Simulation summary

Formula	Space group	System	Theory	Remark	Result
C12H13N5O5	#4	-	r²SCAN+rVV10	-	formation energy relative to the convex hull 157 meV/atom; E_coh per atom 4.99 eV per atom; density 1.64 g/cm³
URh2Ge2	I4/mmm	-	r²SCAN	-	mean atoms-in-molecules (AIM) charge on U 1.61 e; mean atoms-in-molecules (AIM) charge on Rh -0.66 e; mean atoms-in-molecules (AIM) charge on Ge -0.15 e
AgAsO2	C2	-	r²SCAN	-	mean atoms-in-molecules (AIM) charge on Ag 0.56 e; mean atoms-in-molecules (AIM) charge on As 1.84 e; mean atoms-in-molecules (AIM) charge on O -1.20 e
USnTe	#129	-	r²SCAN+rVV10	-	optical absorption per unit volume of a small spherical particle in water between 400 and 700 nm 15 μm²/μm³; optical absorption per unit volume of a small spherical particle in water between 700 and 1350 nm 7.0 μm²/μm³
CdAlSbS	R3m	S vacancy, in the growth that favours it most	r²SCAN+rVV10 with HSE06 band edges	-	E_form at the VBM (q = +2) 1.49 eV; E_form at the VBM (q = +1) 1.78 eV; E_form at the VBM (q = 0) 1.48 eV; E_form at the VBM (q = -1) 2.50 eV; E_form at the VBM (q = -2) 3.63 eV
Ba3CuPtO6	#15	-	r²SCAN	-	elastic stiffness C11 146 GPa; elastic stiffness C12 71.4 GPa; elastic stiffness C13 79.6 GPa; elastic stiffness C22 147 GPa; elastic stiffness C23 63.8 GPa; elastic stiffness C33 170 GPa
LaPdGe3	#10	-	r²SCAN	-	ε1 at 633 nm 4.4; imaginary part of the dielectric function at 633 nm 19
NiMn3O8	#166	-	r²SCAN+U+rVV10	-	m* of holes parallel to the (001) plane 2.9 m_e; hole effective mass along the c axis 18 m_e
CsFeMo2O8	#147	-	r²SCAN+U	-	electric field gradient Vzz at Cs 0.126 ×10²¹ V/m²; EFG asymmetry parameter η at the Cs site 0.01; Cs quadrupolar coupling magnitude 0.010 MHz; Cs NQR frequency ν_NQR (highest line) 0.002 MHz; electric field gradient Vzz at Fe -0.32 ×10²¹ V/m²; EFG asymmetry parameter η at the Fe site 0.02
BaNiF6	R-3m	+1.5% biaxial strain in the (0001) plane	PBEsol	-	strain energy per atom 1.072 meV/atom; average of the two in-plane principal stresses (tension taken as positive) 1.403 GPa
CdZnTe2	R3m	Zn on Cd's site, in the growth that favours it most	r²SCAN+rVV10 with HSE06 band edges	-	E_form at the VBM (q = 0) -0.07 eV
CeCoSi	#129	-	r²SCAN	-	unscreened Drude plasma energy 2.96 eV; smallest principal Drude plasma energy ħω_p 2.26 eV; energy of the lowest plasmon mode 15.13 eV; plasmonic quality factor −ε1/ε2 at 633 nm 0.04; solar absorptance at zero transmittance 47 %; visible light transmittance of a 10 nm film 28 %
NaPr2(SO4)2F3	#15	-	r²SCAN	-	average Na vibrational frequency ωav 154 cm⁻¹; average Pr vibrational frequency ωav 142 cm⁻¹; average S vibrational frequency ωav 694 cm⁻¹; average O vibrational frequency ωav 511 cm⁻¹; average F vibrational frequency ωav 283 cm⁻¹
A15 V3Rh	-	-	r²SCAN	-	per-axis rms displacement of V atoms from equilibrium at 298 K 0.062 Å; per-axis rms displacement of Rh atoms from equilibrium at 298 K 0.057 Å
Ni2Ru3Rh6	#2	-	r²SCAN	-	electric field gradient Vzz at Ni 1.25 ×10²¹ V/m²; EFG asymmetry parameter η at the Ni site 0.42; Ni quadrupolar coupling magnitude 4.90 MHz; Ni NQR frequency ν_NQR (highest line) 2.52 MHz
Tb2Mo3Si4	#14	-	r²SCAN	-	compression modulus 164 GPa
Ca2Ni15Cu2	#166	-	r²SCAN	-	saturation magnetic polarisation Js 0.42 T; Fermi-level spin polarization -68 %
C4H6N8S2	#14	Vac_N center, Wyckoff 4e, x = 0.07, y = 0.72, z = 0.49, equilibrated with the competing phases the compound would decompose into	r²SCAN+rVV10 with HSE06 band edges	further charges may be stable	defect formation enthalpy with the Fermi energy at midgap 0.79 eV
CrCo3	#59	-	r²SCAN	-	formation energy from the elements 0.16 eV per atom
AuAsO4	#15	Cr_As center	r²SCAN with HSE06 band edges	-	ZPL of the conduction-band-to-defect transition (initial charge state +1) 2.42 eV; E_rel (e⁻ capture at q = +1) 0.36 eV; mean phonon energy ħω for electron capture at q = +1 80 meV; lower limit of the Huang-Rhys parameter for electron capture at q = +1 4.6; emission peak energy for radiative electron capture in charge state +1 2.05 eV
wurtzite GaN	P63mc	Cd on Ga's site next to Zn on Ga's site	HSE06	-	E_bind (energy released on pairing) for Fermi level at the valence band maximum 0.30 eV; E_bind (energy released on pairing) for Fermi level in the middle of the gap -0.50 eV; E_bind (energy released on pairing) for Fermi level at the conduction band minimum -0.50 eV; E_bind (energy released on pairing) for neutral defects 0.30 eV
c-silicon	-	(Au_Si + Fe_i) complex	r²SCAN	-	(+/0) charge transition level above the VBM 0.26 eV; (0/-) charge transition level above the VBM 0.61 eV
Sr2Pt3O8	#166	-	GW (G0W0 from r²SCAN)	-	computed Eg 2.59 eV
HfVO4	C2/m	-	r²SCAN+U shifted to the HSE06 gap	-	principal refractive index at 589 nm (9° from a) 2.02; n (E ∥ b, λ = 589 nm) 2.08; refractive index at 589 nm nearly normal to the ab plane 2.20